Calculated properties

Q: What does r2SCAN+rVV10 give for YNdRb₂S₄ in P2/m, no. 10?
A: The cell volume is 224.2 Å³ and the number of formula units Z is 1.

Q: What does SevenNet-l3i5 (machine-learned potential) give for AgYSi in P6̄m2, no. 187?
A: The cell volume V is 62.08 Å³ and the number of formula units Z is 1.

Task: estimate the r²SCAN result for MgPt7 in Fm-3m.
Answer: unit cell volume (Z = 4) 487.4 Å³

Q: What does MACE-MPA-0 (machine-learned potential) give for LaTaO₄ (lanthanum orthotantalate) in P2/c, no. 13?
A: The unit-cell volume (12 atoms) is 168.9 Å³.

Q: What does PET-OMat-S (machine-learned potential) give for Ni₂PtPdFe₂Co₂ in P2/m, no. 10?
A: The volume of the conventional unit cell is 99.56 Å³, the number of atoms in the cell is 8 and the volume per atom is 12.45 Å³.

Q: What does LDA give for SnGe₃ in P4̄m2, no. 115?
A: The unit cell volume is 99.85 Å³ and the number of formula units Z is 1.

Q: What does r²SCAN give for Al₂Te₅ in I4/m, no. 87?
A: The volume of the unit cell is 464.6 Å³ and the number of formula units Z is 2.

Task: estimate the optPBE-vdW result for AlInCaCl₆ in P312, no. 149.
Answer: unit-cell volume 264.4 Å³ and number of atoms in the cell 9

Q: What does r2SCAN+rVV10 give for SnCrRbS₄ in Pm, no. 6?
A: The unit cell volume (Z = 1) is 177.1 Å³ and the volume per atom is 25.30 Å³.

Q: What does HSE give for Fe2CoGe in C2/m?
A: The conventional cell volume (Z = 2) is 102.8 Å³ and the volume per atom is 12.85 Å³.

Task: estimate the rev-vdW-DF2 result for FeO4 in I-42m.
Answer: cell volume 136.0 Å³ and number of atoms in the cell 10

Task: estimate the GGA-PBEsol result for ordered Mg₀.₇₅Cd₀.₂₅O in P3m1, no. 156.
Answer: unit-cell volume 103.5 Å³, number of atoms in the cell 8 and volume per atom 12.93 Å³

Q: What does GGA-PBEsol give for ZnCdS₂ in P3m1, no. 156?
A: The volume of the conventional unit cell is 175.5 Å³, the number of formula units Z is 2 and the volume per atom is 21.94 Å³.

Task: estimate the r2SCAN+rVV10 result for ordered In₀.₅Al₀.₅F₃ in R3̄, no. 148.
Answer: unit-cell volume (hexagonal axes, 24 atoms) 286.8 Å³

Task: estimate the PET-OMAD-S (machine-learned potential) result for InScYN₃ in I4mm, no. 107.
Answer: cell volume (Z = 2) 152.8 Å³

Task: estimate the GGA-PBEsol result for HfLiNO in Pmmn, no. 59.
Answer: volume of the unit cell (8 atoms) 83.96 Å³ and volume per atom 10.49 Å³

Q: What does MACE-MPA-0 (machine-learned potential) give for SbGa₂Al₃N₆ in Cm, no. 8 (remark: doubtful: the cells may differ in a second way, such as a distortion that only some of them made, so their differences needn't come from the stated change)?
A: The unit-cell volume is 294.0 Å³ and the number of formula units Z is 2.

Q: What does rVV10 give for VTe2 in R3m?
A: The unit-cell volume (hexagonal axes, Z = 3) is 238.5 Å³.

Q: What does LAK give for ScAuHg in P4/mmm?
A: The unit cell volume (6 atoms) is 127.1 Å³.

Q: What does r2SCAN+D4 give for Ga4Se3S in P63mc?
A: The volume of the conventional unit cell is 382.2 Å³ and the number of atoms in the cell is 16.

Q: What does r2SCAN+rVV10 give for TcCsP in P4/nmm, no. 129?
A: The unit-cell volume is 201.3 Å³ and the number of formula units Z is 2.

Task: estimate the r2SCAN+rVV10 result for rock-salt lanthanum monobismuthide.
Answer: cell volume V (Z = 4) 290.9 Å³

Q: What does MACE-MPA-0 (machine-learned potential) give for MoTiSr₂O₆ in I4/m, no. 87?
A: The volume of the unit cell (20 atoms) is 256.5 Å³.

Q: What does GFN1-xTB (tight binding) give for hexagonal close-packed elemental rhodium?
A: The volume of the conventional unit cell (2 atoms) is 28.77 Å³.